Computed values

formula	space group	case	functional	result
Sc3ZrAl8	R3m	-	r2SCAN meta-GGA	bare conduction-electron plasma energy E_p 3.05 eV; minimum principal-axis bare plasma energy ħω_p,min 2.55 eV; lowest-energy plasmon 15.54 eV; solar absorptance at zero transmittance 41 %; luminous transmittance of a 10 nm thick film 15 %; hyperbolic bandwidth 0.00 eV
LaRh2Sn	R-3m	-	r2SCAN meta-GGA	ρλ along the worst axis 25.3 ×10⁻¹⁶ Ω m²
Sm(NO3)3·6H2O	P-1	-	r2SCAN+rVV10	effective mass of holes at 3° to the b-axis 15 m0
Ti5NiSb3	P63/mcm	-	r2SCAN meta-GGA	formation energy -0.57 eV per atom
ordered Mg0.5Cd0.5Te	Pmc21	at 300 K	r2SCAN+rVV10	median free path ℓ of the phonons that carry heat 96 nm; median group speed of heat-conducting phonon modes 1.5 km/s; median phonon lifetime (heat-carrying modes) 56 ps
Cs2BaMnBr6	P-3m1	on the lattice of Cs2SrMnBr6	PBEsol+DMFT	largest lasting magnetic moment of any d shell in the paramagnetic regime 4.872 μB; maximum instantaneous local moment of a d shell 4.885 μB
zircon-type HfSiO4	-	-	r2SCAN meta-GGA	Fröhlich coupling constant α_h 4.1; electron Fröhlich coupling constant 4.7
NaCl-type PaC	-	-	the Boltzmann equation for a metal (on r2SCAN's electron-phonon coupling, with PBEsol's spin-orbit correction)	r2SCAN electron mean free path at 300 K, including any spin-orbit correction 4.1 nm; phonon-limited electrical resistivity at 300 K 22.70 micro-ohm cm; ρ(300 K) for 8 nm × 8 nm wire (r2SCAN, SOC-corrected where applicable) 30.7 micro-ohm cm; Drude relaxation time at 300 K (r2SCAN, with any spin-orbit correction) 7.3 fs; maximum-to-minimum directional resistivity ratio from r2SCAN with any spin-orbit coupling correction 1.00; lowest principal value of ρ_e-ph at 300 K from r2SCAN with any correction for spin-orbit interaction 22.70 micro-ohm cm